Computed values

When Pb4S2SeTe (space group I-42m, No. 121) is calculated with r²SCAN, the unit-cell volume (16 atoms) is 633.7 Å³.